First-principles data

monoclinic Al3P2As (Cm, monoclinic), S substituting for P (site 2 of 4), 12.5% S doping / GGA-PBE (remark: doubtful) / cell spin magnetic moment: 0.113 μB / largest atomic spin magnetic moment: 0.005 μB
monoclinic Al7P2As2Sb3 (Cm, monoclinic), Se substituting for As (site 1 of 2), substitution level 1/6 / HSE (remark: doubtful) / cell spin magnetic moment: 1 μB
tetragonal ZnCl2 (P42/nmc, tetragonal), Ga substituting for Zn, substitution level 1/8 / PBE+D3 (remark: doubtful) / cell spin magnetic moment: 0.087 μB / largest atomic spin magnetic moment: 0.035 μB
trigonal ordered In0.75Ga0.25Se0.5S0.5 (P3m1, trigonal), P substituting for S (site 2 of 2), substitution level 1/8 / PBE+D3(BJ) (remark: doubtful: the moment doesn't fit the electron count, so bands are partly filled on this k-mesh) / cell spin magnetic moment: 0.555 μB / largest atomic spin magnetic moment: 0.070 μB
In4TeSe2S (P3m1), neutral In vacancy (site 1 of 4), 32-atom cell / WC (remark: doubtful) / cell spin magnetic moment: 0.215 μB / largest atomic spin magnetic moment: 0.023 μB
trigonal ordered Cd0.75Zn0.25S0.5Se0.5 (P3m1, trigonal), Ga substituting for Zn, substitution level 1/4 / r²SCAN (remark: doubtful: the moment doesn't fit the electron count, so bands are partly filled on this k-mesh) / cell spin magnetic moment: 0.674 μB / largest atomic spin magnetic moment: 0.183 μB
rhombohedral ordered In0.5Al0.5P0.5Sb0.5 (R3m, rhombohedral), neutral In vacancy, 28-atom supercell / GGA-PBEsol (remark: doubtful) / cell spin magnetic moment: 0.920 μB
trigonal ordered In0.25Ga0.75N (P3m1, trigonal), Fe substituting for Ga (site 3 of 3), substitution level 1/12 / LDA / cell spin magnetic moment: 5 μB / largest atomic spin magnetic moment: 3.886 μB
perovskite MgKF3 (Pm-3m, cubic), neutral K vacancy, 35-atom supercell / GGA-PBEsol / cell spin magnetic moment: 1 μB / largest atomic spin magnetic moment: 0.054 μB
trigonal Al2GaP3 (P3m1, trigonal), Si substituting for P (next to 1 Al and 3 Ga), 16.7% Si doping / GGA-PBE (remark: doubtful) / cell spin magnetic moment: 0.306 μB / largest atomic spin magnetic moment: 0.078 μB
Zr3S2Se4 (P-3m1), neutral Zr vacancy (next to 6 Se), 36-atom cell / PBE+D3(BJ) (remark: doubtful) / cell spin magnetic moment: 0.223 μB / largest atomic spin magnetic moment: 0.027 μB
rhombohedral Sb2SeTe2 (R3m, rhombohedral), Si substituting for Sb (next to 3 Se and 3 Te), substitution level 1/14 / PBE+D3(BJ) (remark: doubtful) / cell spin magnetic moment: 0.429 μB / largest atomic spin magnetic moment: 0.047 μB
monoclinic GeSi2N4 (P21/m, monoclinic), neutral N vacancy (site 4 of 4), 28-atom supercell / PBE+D3(BJ) (remark: doubtful) / cell spin magnetic moment: 0.081 μB / largest atomic spin magnetic moment: 0.029 μB
rhombohedral AlGa5N6 (R3, rhombohedral), O substituting for N (site 4 of 4), 16.7% O doping / r²SCAN (remark: doubtful) / cell spin magnetic moment: 0.323 μB / largest atomic spin magnetic moment: 0.028 μB
rhombohedral ZrLi2TeO6 (R3, rhombohedral), neutral Zr-on-Te antisite defect, 40-atom supercell / WC / cell spin magnetic moment: 2 μB / largest atomic spin magnetic moment: 0.203 μB
nevskite (BiSe) (P-3m1, trigonal), neutral Se-on-Bi antisite defect (site 3 of 3), 36-atom supercell / SCAN (remark: doubtful) / cell spin magnetic moment: 0.000 μB / largest atomic spin magnetic moment: 0.000 μB